Computed values

## La6MgCo3 (Cmc21)
r²SCAN results
average Bader volume of La: 28.2 Å3
average Bader volume of Mg: 23.6 Å3
average Bader volume of Co: 27.2 Å3

## La4Pd3Sb8 (P-4m2)
r²SCAN+rVV10 results
product of resistivity and electron mean free path along the least favourable axis: 181 ×10⁻¹⁶ Ω m²

## NiAl3 (Cmcm)
r²SCAN results
real part of the dielectric function at 633 nm: -9.0
ε_2 at 633 nm: 25

## film of γ-Sr2GeSe4(010) on cubic cadmium sulfide (110)
r²SCAN+rVV10 results
work of interfacial separation: 0.785 J/m^2
minimum interfacial distance: 2.68 Å
interface dipole (ID): -1.14 eV

## Fe2Si (P-3m1), -1% biaxial strain in the (0001) plane
r²SCAN results
net magnetic moment μ: 0.68 μ_B/atom

## Am2Zr7O16 (R-3)
r²SCAN results
energy above hull (E_hull): 1 meV atom⁻¹
E_coh per atom: 7.22 eV atom⁻¹
crystallographic density D_x: 7.19 g/cm3
energy of formation including the spin-orbit interaction: -3.612 eV atom⁻¹

## Sm3NiGaS7 (P63), at 300 K
r²SCAN results
lattice thermal conductivity κ_L of an individual 100 nm crystallite along the a axis: 0.98 W/(m K)
κ_L along b in a single 100 nm grain: 0.98 W/(m K)
κ_L along c in a single 100 nm grain: 1.7 W/(m K)

## C10H11NO2S (P-1)
r²SCAN+rVV10 results
conduction-band density-of-states effective mass: 2.3 m0
300 K effective density of conduction-band states N_C: 9e+19 cm^-3
energy separation between the two lowest conduction bands: 0.07 eV
hole effective mass: 5.2 m0
hole density-of-states effective mass: 6.0 m0
N_v at 300 K: 3.7e+20 cm^-3

## Ag3ReBr2F6 (C2/m)
r²SCAN shifted to the HSE06 gap results
theoretical optical absorption onset relative to E_g: 0.08 eV
direct absorption onset at α = 10 μm⁻¹: 2.16 eV
589 nm absorption coefficient due to k-conserving transitions: 6.6 per μm
ideal solar cell efficiency η (thickness L = 0.5 μm, direct absorption): 25.4 %

## Cu2PS5 (P1)
r²SCAN+rVV10 shifted to the HSE06 gap results
n(0): 3.37
ε_inf: 11.3
refractive index at 589 nm: 1.62
double refraction at long wavelengths: 1.316
birefringence (λ = 589 nm): 1.005
direct absorption onset at α = 1 μm⁻¹: 1.14 eV

## chalcopyrite LiAlTe2, Al-site Si (Si_Al)
HSE06 results
transition level ε(+1/0) measured from the VBM: 1.97 eV
transition level ε(+1/0) measured down from the CBM: 1.11 eV
transition level ε(0/−1) measured from the VBM: 2.12 eV
transition level ε(0/−1) measured down from the CBM: 0.96 eV

## LuBO3 (R-3c)
PBE0 results
V/N: 12.8 A^3/atom